First-principles data

MgZn4S5 (P3m1)
functional: DFT-r2SCAN
remark: signs depend on the cell's orientation
ionic Pockels coefficient r33: 0.17 pm/V
ionic Pockels coefficient r13: -0.19 pm/V
ionic Pockels coefficient r51: -0.09 pm/V
ionic Pockels coefficient r22: 0.15 pm/V

SrNi2P2 (I4/mmm), dilute Mg solute
functional: DFT-r2SCAN
remark: it replaces Ni; with a chemical potential of -0.71 eV for the replaced atom
solution energy referenced to the solute's elemental chemical potential: -0.20 eV

cubic RhFeZr2 (Fm-3m, No. 225)
functional: r²SCAN + SOC
local orbital moment on Zr for spin quantisation along the a axis: -0.011 μ_B
local orbital moment on Fe for spin quantisation along the a axis: 0.022 μ_B
local orbital moment on Rh for spin quantisation along the a axis: 0.022 μ_B

RbNa2Pu2O7 (Cmcm)
functional: DFT-HSE06
calculated band gap: 2.23 eV

(10-14) rhombohedral ZrHfC2 surface (R-3m, No. 166)
functional: RPBE
N adsorption energy (RPBE): -0.02 eV

KBrCl6 (C2/m)
functional: r²SCAN+rVV10
energy above the ground-state hull: 45 meV per atom
cohesion energy: 1.97 eV per atom
ρ: 2.31 g/cm^3

trigonal Mn6Ti3ZrSi2 (P3m1, No. 156)
functional: DFT-r2SCAN
B_0: 103 GPa

CuFe2O4 (P4122)
functional: r²SCAN+U
energy above the ground-state hull: 43 meV per atom
ρ: 5.37 g/cm^3
lab value: CuFe2O4 (spinel, I41/amd): density = 5.35 g/cm³ (slow-cooled)

hexagonal PtNi6Co (P-6m2, No. 187)
functional: DFT-r2SCAN
on-site magnetic moment m_Co: 2.12 μ_B
on-site magnetic moment m_Pt: 0.37 μ_B

Rb2Cu2TiS4 (P42/mcm), Ba on Rb's site, in the growth that favours it most
functional: r²SCAN with HSE06 band edges
remark: further charges may be stable
energy of defect formation with the Fermi level at the gap centre: 0.60 eV

delafossite InAgO2, O vacancy (V(O))
functional: DD-RSH-CAM
remark: further charges may be stable
ε(2+/+) − E_v: 0.92 eV
E_c − ε(2+/+): 1.44 eV
ε(+/0) − E_v: 1.60 eV
donor ionization energy (+/0): 0.76 eV

monoclinic Ag2KPSeS3 (Cm, No. 8)
functional: DFT-r2SCAN
volume: 23.5 Å^3/atom

tetragonal NiFr2F4 (I4/mmm, No. 139)
functional: r²SCAN+U
mean local plus induced spin moment per Ni atom: 2 μ_B

Cs2Na2TiTe4 (C222)
functional: TM
remark: doubtful: it includes the strain energy of another functional's geometry
formation energy from the elements: -0.95 eV per atom

orthorhombic TiCuGd2O6 (Pmc2_1, No. 26)
functional: r²SCAN+U
modulus of elasticity in shear: 63 GPa
Young modulus: 164 GPa

Hf3TiBi2P2 (P3m1)
functional: DFT-r2SCAN
lowest zone-center optical phonon frequency (negative if imaginary): 68.38 cm⁻¹

zircon-type TbPO4
functional: PBE0
ε_s: 8.4
lab value: static permittivity = 8.5 (ceramic, microwave frequency)

orthorhombic Zn8ZrSc2 (Immm, No. 71)
functional: DFT-r2SCAN
real part of the dielectric constant at a wavelength of 633 nm: 0.95
imaginary part of the dielectric function at 633 nm: 22

tetragonal BiZr3 (I-4, No. 82)
functional: DFT-r2SCAN
average net Bader charge per Zr atom: 0.59 e
average net Bader charge per Bi atom: -1.76 e

CuSn4 (I4/mmm)
functional: DFT-r2SCAN
N(E_F) with SOC: 0.48 per eV per atom

tetragonal Rh3Ni (I4/mmm, No. 139)
functional: DFT-r2SCAN
colour parameter L*: 92
CIE a*: -1
CIELAB b*: 4
C* (CIELAB color): 4

monoclinic BiAlSe (P2_1/m, No. 11)
functional: r²SCAN+D3(BJ)
lowest zone-center optical phonon frequency (negative if imaginary): 50.21 cm⁻¹

hexagonal SnNb3C2 (P6_3/mmc, No. 194)
functional: DFT-r2SCAN
nearest-neighbour Nb–C distance: 2.18 Å
nearest-neighbour Nb–Sn distance: 3.00 Å

(11-20) trigonal ScY2N3 surface (P-3m1, No. 164), 5.0 Å slab
functional: r²SCAN+SOC
CBM depth below vacuum: 2.66 eV